{"compound": "Ba2Zn2As3", "space_group": "C2/m", "method": "r2SCAN+rVV10", "bulk modulus divided by modulus of rigidity": 1.52, "longitudinal acoustic velocity [km s⁻¹]": 4.09, "S-wave velocity V_S [km s⁻¹]": 2.42, "Debye velocity [km s⁻¹]": 2.68, "Debye temperature θ_D [K]": 269, "minimum lattice thermal conductivity [W/mK]": 0.56}
{"compound": "Mg4 N4 Sn1", "space_group": "P-1", "method": "r2SCAN meta-GGA", "bulk modulus divided by modulus of rigidity": 1.68, "longitudinal acoustic velocity [km s⁻¹]": 7.30, "S-wave velocity V_S [km s⁻¹]": 4.21, "Debye velocity [km s⁻¹]": 4.67, "Debye temperature θ_D [K]": 597, "minimum lattice thermal conductivity [W/mK]": 1.6}
{"compound": "B2 Ba2 Co1 O6", "space_group": "C2/m", "method": "r2SCAN+U", "bulk modulus divided by modulus of rigidity": 2.88, "longitudinal acoustic velocity [km s⁻¹]": 4.96, "S-wave velocity V_S [km s⁻¹]": 2.42, "Debye velocity [km s⁻¹]": 2.72, "Debye temperature θ_D [K]": 348, "minimum lattice thermal conductivity [W/mK]": 1.0}
{"compound": "O1 Se3 Te1", "space_group": "P1", "method": "r2SCAN+rVV10", "bulk modulus divided by modulus of rigidity": 2.29, "longitudinal acoustic velocity [km s⁻¹]": 1.98, "S-wave velocity V_S [km s⁻¹]": 1.04, "Debye velocity [km s⁻¹]": 1.17, "Debye temperature θ_D [K]": 115, "minimum lattice thermal conductivity [W/mK]": 0.25}
{"compound": "Ba1 P10 Si7", "space_group": "P1", "method": "r2SCAN meta-GGA", "bulk modulus divided by modulus of rigidity": 1.44, "longitudinal acoustic velocity [km s⁻¹]": 6.31, "S-wave velocity V_S [km s⁻¹]": 3.79, "Debye velocity [km s⁻¹]": 4.19, "Debye temperature θ_D [K]": 455, "minimum lattice thermal conductivity [W/mK]": 1.0}
{"compound": "Ag2 Fe1 Zr6", "space_group": "P-62m", "method": "r2SCAN meta-GGA", "remark": "metallic, and in good metals electrons carry most of the heat", "bulk modulus divided by modulus of rigidity": 3.54, "longitudinal acoustic velocity [km s⁻¹]": 4.37, "S-wave velocity V_S [km s⁻¹]": 1.98, "Debye velocity [km s⁻¹]": 2.23, "Debye temperature θ_D [K]": 243, "minimum lattice thermal conductivity [W/mK]": 0.62}
{"compound": "Al2 Au1 Cu1", "space_group": "Pmm2", "method": "r2SCAN meta-GGA", "remark": "metallic, and in good metals electrons carry most of the heat", "bulk modulus divided by modulus of rigidity": 2.99, "longitudinal acoustic velocity [km s⁻¹]": 4.49, "S-wave velocity V_S [km s⁻¹]": 2.16, "Debye velocity [km s⁻¹]": 2.43, "Debye temperature θ_D [K]": 294, "minimum lattice thermal conductivity [W/mK]": 0.81}
{"compound": "Ga4 Sc1 Y1", "space_group": "Immm", "method": "r2SCAN meta-GGA", "remark": "metallic, and in good metals electrons carry most of the heat", "bulk modulus divided by modulus of rigidity": 1.44, "longitudinal acoustic velocity [km s⁻¹]": 5.23, "S-wave velocity V_S [km s⁻¹]": 3.14, "Debye velocity [km s⁻¹]": 3.47, "Debye temperature θ_D [K]": 383, "minimum lattice thermal conductivity [W/mK]": 0.88}
{"compound": "matteuccite (NaHSO4·H2O)", "method": "r2SCAN meta-GGA", "bulk modulus divided by modulus of rigidity": 2.07, "longitudinal acoustic velocity [km s⁻¹]": 4.66, "S-wave velocity V_S [km s⁻¹]": 2.53, "Debye velocity [km s⁻¹]": 2.82, "Debye temperature θ_D [K]": 381, "minimum lattice thermal conductivity [W/mK]": 1.1}
{"compound": "C12H10Cl2N2Zn", "space_group": "P-1", "method": "r2SCAN+rVV10", "bulk modulus divided by modulus of rigidity": 1.91, "longitudinal acoustic velocity [km s⁻¹]": 3.57, "S-wave velocity V_S [km s⁻¹]": 1.99, "Debye velocity [km s⁻¹]": 2.21, "Debye temperature θ_D [K]": 298, "minimum lattice thermal conductivity [W/mK]": 0.86}
{"compound": "Y3Co3Zn", "space_group": "Cmcm", "method": "r2SCAN meta-GGA", "remark": "metallic, and in good metals electrons carry most of the heat", "bulk modulus divided by modulus of rigidity": 2.81, "longitudinal acoustic velocity [km s⁻¹]": 4.41, "S-wave velocity V_S [km s⁻¹]": 2.17, "Debye velocity [km s⁻¹]": 2.43, "Debye temperature θ_D [K]": 271, "minimum lattice thermal conductivity [W/mK]": 0.68}
{"compound": "Ca2CrAsO6", "space_group": "P21/m", "method": "r2SCAN+U", "bulk modulus divided by modulus of rigidity": 1.73, "longitudinal acoustic velocity [km s⁻¹]": 8.25, "S-wave velocity V_S [km s⁻¹]": 4.71, "Debye velocity [km s⁻¹]": 5.23, "Debye temperature θ_D [K]": 710, "minimum lattice thermal conductivity [W/mK]": 2.0}